Calculated properties

Crystal & Symmetry & Method & Bulk modulus [GPa] \\
\hline
YMnAl4 & Pmma & DFT (r2SCAN) & 89 \\
La2Rh4ZnSi3 & P-4m2 & DFT (r2SCAN) & 146 \\